First-principles data

crystal	space group	case	method	calculated minimum direct band gap [eV]
monoclinic Bi3SbO2S4	Cm	-	HSE06	2.158
t-lanthanum vanadate	-	uniaxial strain ε = +2% along [100]	PBEsol	3.079
trigonal MgInCoCl6	P312	-	r2SCAN	1.000
orthorhombic silver dicyanamide	Pnma	-	B1WC	5.018
Rb2ZrBr6	I4/m	-	GW (G0W0@HSE06)	5.326
tetragonal silver lanthanum molybdate	I-4	biaxial ε_∥ = -1.5%, (001) plane	DD-RSH-CAM	5.417
tetragonal ordered Sr0.5Ca0.5O	P4/mmm	keeping the CaCdO2 lattice	GW (G0W0@r²SCAN)	5.249
orthorhombic C5H5Br2N	Pca21	at 1.5 GPa	HSE06+D3(BJ)	3.535